Calculated properties

r²SCAN gives Ba2SrRuS6 (I4/m, #87) a volume of the unit cell (20 atoms) of 499.0 Å³.
PET-OMat-S (machine-learned potential) gives MnCoZn2 (P4/mmm, #123) a volume of the unit cell of 51.85 Å³ and a number of atoms in the cell of 4.
rSCAN predicts that Nb4TaCN4 (P-6m2) has a volume of the unit cell (10 atoms) of 111.0 Å³.
LDA gives Cd2SnS2Se (Imm2, #44) a volume of the unit cell of 257.2 Å³, a number of atoms in the cell of 12 and a volume per atom of 21.43 Å³.
LDA gives Sr2Ge3Se8 (C2/m, #12) a volume of the unit cell (Z = 2) of 670.6 Å³.
GGA-PBEsol gives Heusler YCu2In a volume of the unit cell of 279.7 Å³, a number of atoms in the cell of 16 and a volume per atom of 17.48 Å³.
PET-OMat-S (machine-learned potential) gives Pt4Cu (R-3m) a volume of the unit cell (hexagonal axes) of 224.1 Å³ and a number of formula units Z of 3.
MS0 gives Sn2CSi5 (Cmm2, #35) a volume of the unit cell of 326.8 Å³ and a number of atoms in the cell of 16.